r2SCAN with HSE06 band edges run on B1 magnesium selenide, Se-site As (As_Se) (remark: further charges may be stable) finished: zero-phonon line for electron capture in charge state 0 = 1.71 eV, relaxation energy for electron capture in charge state 0 = 0.53 eV, mean phonon energy Eph for capture of an electron by the 0 charge state = 34 meV, lower limit on the Huang–Rhys factor for electron capture by a center of charge 0 = 15.8, classical barrier height Eb for radiationless electron capture at defect charge 0 = 0.64 eV, PL band maximum ħω_max for radiative capture of a CBM electron in charge state 0 = 1.17 eV
DFT-r2SCAN run on AlIr2Zr (I4/mmm, no. 139) (remark: metallic, and in good metals electrons carry most of the heat) finished: B/G = 2.21, vl = 5.25 km/s, transverse wave speed cT = 2.79 km/s, mean sound speed = 3.12 km/s, θD = 370 K, minimum lattice thermal conductivity κ_min = 0.96 W/mK
DFT-r2SCAN run on HfFeP (Pnma) finished: calculated band gap with SOC = 0.00 eV
DFT-r2SCAN run on Al3Pd4Sr2 (Cmce, no. 64) finished: Sr-4d N(EF) per eV per Sr atom = 0.39, Pd-4d N(EF) per eV per Pd atom = 0.18, Al-3p N(EF) per eV per Al atom = 0.51
r2SCAN+rVV10 run on C18H12O6Si (P-1, no. 2) finished: average volume per atom = 10.2 A^3/atom
r2SCAN+rVV10 with HSE06 band edges run on C8H4F3N (P21/c, no. 14), F-site S (S_F), 4e site (0.2, 0.61, 0.25), in equilibrium with the decomposition products of the host finished: energy of formation for net charge +1 with the electron chemical potential at the VBM = 0.50 eV, energy of formation for net charge 0 with the electron chemical potential at the VBM = 1.77 eV, energy of formation for net charge -1 with the electron chemical potential at the VBM = 4.54 eV
DFT-r2SCAN run on Al7Ga3 (C2/m, no. 12) finished: ε2 at 3 eV excluding the intraband (Drude) term = 5.8, ε2 at 5 eV excluding the intraband (Drude) term = 1.1
r2SCAN+rVV10 run on YIn2Bi (P4/mmm) finished: dNN(In–In) = 3.29 Å, minimum yttrium–bismuth bond distance d_min = 3.29 Å